Simulation summary

With r2SCAN, we obtain for the (1 1 1) triclinic ZrCuF6 surface (P-1) (terminated by F over 2 F) a displacement of surface fluorine atoms away from the middle of the slab of 0.03 Å.

Calculations on monoclinic Ac2TbRb3Se6 (C2/m) with r2SCAN+rVV10 yield an electron effective mass along [010] of 0.50 m_e, an electron effective mass m* parallel to the reciprocal axis a* of 0.54 m_e and an electron effective mass along [001] of 0.67 m_e.

With r2SCAN, we obtain for orthorhombic Ga3ZnZr4 (Pmm2) a resistivity × MFP, worst axis of 28.8 ×10⁻¹⁶ Ω m².

Calculations on the (130) surface of Ba2NbF8 (Cm) (ending in F over 2 F, from the bulk band edges) with r2SCAN yield a surface electron affinity of 3.83 eV.

Calculations on tetragonal AlMnSi (I4mm) with HSE06 yield a lowest q = 0 optical phonon frequency ν_opt (minus sign if imaginary) of 312.7 cm⁻¹.

Calculations on TiNbMoP3 (R3) with HSE06 yield a V/N of 14.9 A^3/atom.

With PBEsol+DMFT at 600 K, paramagnetic, we obtain for BaRuF5 (P21/c) a largest instantaneous local magnetic moment along one axis from DMFT of 1.23 μB and a theoretical energy gap of the paramagnetic state from dynamical mean-field theory of 1.8 eV.

Calculations on GaCrGeS5 (P1) with r2SCAN+rVV10 yield an E_form of -0.72 eV atom⁻¹.